Task: estimate the DFT-r2SCAN result for La2ZnRhO6 [P21/c].
Answer: root-mean-square displacement of La along one axis at 298 K 0.076 Å, root-mean-square displacement of Zn along one axis at 298 K 0.074 Å, root-mean-square displacement of Rh along one axis at 298 K 0.057 Å and root-mean-square displacement of O along one axis at 298 K 0.087 Å

Task: estimate the r2SCAN+rVV10 result for In2TeS4 [#87].
Answer: root-mean-square displacement of In along one axis at 298 K 0.129 Å, root-mean-square displacement of Te along one axis at 298 K 0.118 Å and root-mean-square displacement of S along one axis at 298 K 0.120 Å

Q: What does DFT-r2SCAN give for LiCaGaN2 (lithium calcium gallium nitride) [#14]?
A: The root-mean-square displacement of Li along one axis at 298 K is 0.099 Å, the root-mean-square displacement of Ca along one axis at 298 K is 0.074 Å, the root-mean-square displacement of Ga along one axis at 298 K is 0.063 Å and the root-mean-square displacement of N along one axis at 298 K is 0.070 Å.

Q: What does DFT-r2SCAN give for Ag3SbS4 [#31]?
A: The root-mean-square displacement of Ag along one axis at 298 K is 0.209 Å, the root-mean-square displacement of Sb along one axis at 298 K is 0.119 Å and the root-mean-square displacement of S along one axis at 298 K is 0.153 Å.